Calculated properties

| formula | space group | theory | remark | mixing enthalpy with respect to I$\bar{4}$2d NaInO$_{2}$ and I$\bar{4}$2d LiInO$_{2}$ [meV per atom] |
|---|---|---|---|---|
| In2 Li1 Na1 O4 | I$\bar{4}$, #82 | r2SCAN+D3(BJ) | doubtful: the cell and its end members may not have kept one structure | 22.47 |